Computed values

When CuAl (#221) is calculated with r2SCAN+rVV10, the transport spin polarisation P$_{t}$ (negative for minority spin) is 0.00 %, the RMS Fermi velocity v$_{F}$,rms is 9.92 10⁵ m/s, the ħω_p (minimum over directions) is 7.28 eV, the resistivity–mean free path product is 10.0 10⁻¹⁶ Ω m², the product of bulk resistivity and mean free path along the most favourable axis is 10.0 10⁻¹⁶ Ω m² and the worst-axis ρλ product is 10.0 10⁻¹⁶ Ω m².

We ran r²SCAN on MgCu$_{4}$P$_{2}$ (#166) and found that its transport spin polarisation P$_{t}$ (negative for minority spin) is 0.00 %, its ħω_p (minimum over directions) is 2.99 eV, its max. eigenvalue of the ω$_{p}$ tensor is 3.18 eV, its resistivity–mean free path product is 31.4 10⁻¹⁶ Ω m², its product of bulk resistivity and mean free path along the most favourable axis is 29.6 10⁻¹⁶ Ω m² and its worst-axis ρλ product is 35.5 10⁻¹⁶ Ω m².

When Sr$_{2}$In$_{3}$ (#43) is calculated with r²SCAN, the transport spin polarisation P$_{t}$ (negative for minority spin) is 0.00 %, the ħω_p (minimum over directions) is 2.31 eV, the max. eigenvalue of the ω$_{p}$ tensor is 3.21 eV, the resistivity–mean free path product is 32.8 10⁻¹⁶ Ω m², the product of bulk resistivity and mean free path along the most favourable axis is 26.2 10⁻¹⁶ Ω m² and the worst-axis ρλ product is 38.1 10⁻¹⁶ Ω m².

When Ba8Nb7O24 (P-3m1) is calculated with r²SCAN, the transport spin polarisation P$_{t}$ (negative for minority spin) is 0.00 %, the ħω_p (minimum over directions) is 0.04 eV, the max. eigenvalue of the ω$_{p}$ tensor is 2.46 eV, the resistivity–mean free path product is 62.8 10⁻¹⁶ Ω m², the product of bulk resistivity and mean free path along the most favourable axis is 41.9 10⁻¹⁶ Ω m² and the RMS Fermi velocity v$_{F}$,rms is 4.88 10⁵ m/s.